monoclinic SbGa3P2As2 (#8) by DFT (r2SCAN) => average distance from the Sb site to its 4 nearest neighbors 2.690 angstrom
PdSe2O5 (C2/c) by r2SCAN+rVV10 => F_vib(50 K) 67 meV atom⁻¹, F_vib(100 K) 65 meV atom⁻¹, F_vib(200 K) 54 meV atom⁻¹, F_vib(298 K) 36 meV atom⁻¹, F_vib(600 K) -56 meV atom⁻¹, F_vib(1000 K) -232 meV atom⁻¹
tetragonal GaRu3Y4 (#123) by DFT (r2SCAN) => ⟨V_Bader⟩(Y) 14.9 Å^3, ⟨V_Bader⟩(Ru) 26.3 Å^3, ⟨V_Bader⟩(Ga) 24.0 Å^3
Cs5AgBr4 (I4/mmm) by r2SCAN+rVV10 => ⟨V_Bader⟩(Cs) 41.8 Å^3, ⟨V_Bader⟩(Ag) 53.3 Å^3, ⟨V_Bader⟩(Br) 49.2 Å^3